NiCoV₄O₁₂ (space group C2) by r2SCAN+U (remark: the magnetic order is undecided) -> total magnetic moment per formula unit 5.00 μ_B
Ag₂Te₃O₈ (space group P1̄) by r2SCAN -> total magnetic moment per formula unit 0.00 μ_B
L10 NiFe (space group P4/mmm) by PBEsol -> total magnetic moment per formula unit 3.15 μ_B
Ca₈Ge₇VO₂₄ (space group P1̄) by r2SCANh (remark: the magnetic order is undecided) -> total magnetic moment per formula unit 1.00 μ_B
B2 ZrRu (space group Pm3̄m) by r2SCAN -> total magnetic moment per formula unit 0.00 μ_B
LuBi₁₅Zr₈O₄₀ (space group P1) by r2SCANh -> total magnetic moment per formula unit 0.00 μ_B
zinc-blende BeSe (space group F4̄3m) by r2SCAN -> total magnetic moment per formula unit 0.00 μ_B
LiNiO₂ (space group C2/m) by r2SCAN+rVV10 (remark: the magnetic order is undecided) -> total magnetic moment per formula unit 1.0 μ_B